Au3AgSb (C2/c)
functional: DFT-PBEsol
conventional cell volume: 367.2 Å³
number of formula units Z: 4

In3AlAs2Sb2 (Pmm2)
functional: PET-OMAD-S (machine-learned potential)
unit cell volume: 238.8 Å³
number of formula units Z: 1

Ag2Au8VNb (P4/mmm)
functional: DFT-PBEsol
cell volume: 198.5 Å³
number of formula units Z: 1

VScSi2 (Pmc21)
functional: DFT-PBE
volume of the unit cell: 123.4 Å³
number of atoms in the cell: 8

Au3AgLi4S4 (C2/m)
functional: DFT-r2SCAN
unit cell volume (Z = 2): 459.4 Å³
volume per atom: 19.14 Å³

BaCuSiTe3 (Pc)
functional: DFT-r2SCAN
unit-cell volume (24 atoms): 772.1 Å³
volume per atom: 32.17 Å³

NaCl-type SrO
functional: DFT-PBE
unit-cell volume: 141.3 Å³
number of formula units Z: 4

B3Al2As5 (C2)
functional: DFT-r2SCAN
unit cell volume (Z = 2): 341.2 Å³

WRb (Pm-3m)
functional: PET-OMAD-S (machine-learned potential)
conventional cell volume: 49.70 Å³
number of atoms in the cell: 2
volume per atom: 24.85 Å³

C13H11ClF2N2O3 (P-1)
functional: r²SCAN+rVV10
unit cell volume (64 atoms): 632.3 Å³
volume per atom: 9.880 Å³

Bi2Ru (Pnnm)
functional: HISS
volume of the unit cell: 139.3 Å³
number of formula units Z: 2
volume per atom: 23.22 Å³

Al2FeMn (I4/mmm)
functional: DFT-r2SCAN
conventional cell volume: 107.0 Å³
number of atoms in the cell: 8

Cd3Sc (P63/mmc)
functional: PET-OMat-S (machine-learned potential)
unit cell volume (Z = 2): 173.8 Å³

In2Pd4LaMg (R-3m)
functional: PET-OMAD-S (machine-learned potential)
conventional cell volume (hexagonal axes, Z = 3): 457.7 Å³

P2Te3 (C2/m)
functional: vdW-DF2
cell volume V (Z = 2): 307.3 Å³
volume per atom: 30.73 Å³

MnTiSr2O6 (Fm-3m)
functional: PBE+U
unit cell volume: 472.0 Å³
number of atoms in the cell: 40

V3Pb2O9 (Cc)
functional: PBE+U
volume of the unit cell: 808.6 Å³
number of atoms in the cell: 56
volume per atom: 14.44 Å³

Na3Ca2VO6 (Fddd)
functional: PBE+U
unit cell volume: 1200 Å³
number of formula units Z: 8

C12H22N2O2S2 (P-1)
functional: r²SCAN+rVV10
unit-cell volume (40 atoms): 335.6 Å³

ordered Ge1.5Si0.5C (P3m1)
functional: DFT (LDA)
volume of the unit cell (6 atoms): 89.73 Å³

NiPaAs (P-6m2)
functional: DFT-r2SCAN
unit cell volume: 54.03 Å³
number of formula units Z: 1

Ta2O5 (Cm)
functional: SevenNet-0 (machine-learned potential)
unit-cell volume: 555.8 Å³
number of atoms in the cell: 42
volume per atom: 13.23 Å³

BrCl (P-1)
functional: r²SCAN+rVV10
unit-cell volume: 578.8 Å³
number of atoms in the cell: 20

MnZrPb2O6 (P4mm)
functional: PBE+U
cell volume (Z = 1): 135.6 Å³